La4In (No. 87) by DFT-r2SCAN → unit cell volume 333.0 Å³, number of atoms in the cell 10
CuAlCr2Te6 (No. 146) by DFT (LDA) → unit cell volume (hexagonal axes, Z = 3) 702.2 Å³
SnPbSi2Ge4 (No. 42) by PET-MAD-S 1.6 (machine-learned potential) → unit cell volume 825.1 Å³, number of atoms in the cell 32
CaMg2P2 (No. 164) by PET-MAD-S 1.6 (machine-learned potential) → unit cell volume 107.6 Å³, number of atoms in the cell 5, volume per atom 21.52 Å³
macedonite (PbTiO3) by DFT-PBEsol → unit cell volume 63.50 Å³, number of formula units Z 1, volume per atom 12.70 Å³
TlCeCdTe3 (No. 63) by r2SCAN+rVV10 → unit cell volume (Z = 4) 823.7 Å³
In5GaAs2Sb4 (Cm) by vdW-DF3-opt1 → unit cell volume (24 atoms) 759.0 Å³, volume per atom 31.63 Å³
SnGe4SSe4 (No. 12) by optB88-vdW → unit cell volume 482.9 Å³, number of formula units Z 2, volume per atom 24.15 Å³
CoPO4 (No. 63) by r2SCAN+U → unit cell volume (Z = 4) 254.9 Å³
GeSiO4 (No. 14) by DFT-PBEsol → unit cell volume 104.8 Å³, number of formula units Z 2
NaBaLaWO6 (No. 216) by DFT-PBEsol → unit cell volume (40 atoms) 620.3 Å³, volume per atom 15.51 Å³
LaNiPdSnSb (No. 129) by DFT-r2SCAN → unit cell volume (10 atoms) 214.6 Å³, volume per atom 21.46 Å³
La4Sn2O (I4/mmm) by DFT-r2SCAN → unit cell volume 420.7 Å³, number of atoms in the cell 14
CdPtS3 (No. 148) by DFT-r2SCAN → unit cell volume (hexagonal axes) 597.6 Å³, number of atoms in the cell 30
CaLaCoGa (No. 216) by DFT-PBEsol (remark: not the ground state) → unit cell volume (16 atoms) 354.5 Å³
MnCrNbO6 (No. 102) by r2SCAN+U → unit cell volume 185.9 Å³, number of formula units Z 2, volume per atom 10.33 Å³